DFT results

Task: estimate the r²SCAN+U result for GdMnGe2O7 in Cmme (at 600 K).
Answer: lattice thermal conductivity (κ_l) along [100] 3.2 W/m-K, lattice thermal conductivity along [010] 3.2 W/m-K and κ_lat (c axis) 4.2 W/m-K

Task: estimate the DFT-r2SCAN result for NiCuAl2 in No. 123 (+2% equibiaxial strain in (001)).
Answer: volume per atom 12.5 Å3/atom

Q: What does DFT-r2SCAN give for Mg3Ag8 in No. 12?
A: The bulk modulus B is 87 GPa.

Q: What does DFT-r2SCAN give for ordered Mn3Ge0.5Si0.5 in No. 123?
A: The R(450 nm) is 49 %, the R(550 nm) is 53 %, the R(633 nm) is 54 % and the R(650 nm) is 54 %.

Q: What does r²SCAN+rVV10 give for MgBeTe2 in No. 115?
A: The bulk modulus B is 48 GPa.

Q: What does AM05 give for BaScCuS3 in No. 63 (remark: doubtful: it includes the strain energy of another functional's geometry)?
A: The ΔH_f is -1.62 eV per atom.

Q: What does DFT-r2SCAN give for Zr2VNi4As4 in No. 6?
A: The Zr 4d orbital occupancy per atom is 3.2, the band center ε_4d − E_F of occupied Zr states is -3.06 eV, the V 3d orbital occupancy per atom is 4.0, the band center ε_3d − E_F of occupied V states is -1.95 eV, the Ni 3d orbital occupancy per atom is 8.9 and the band center ε_3d − E_F of occupied Ni states is -2.30 eV.

Q: What does RS-DDH give for BaPb2Te2Se in No. 71 (cell parameters taken from SrPb2Te2Se)?
A: The calculated smallest direct gap is 1.668 eV.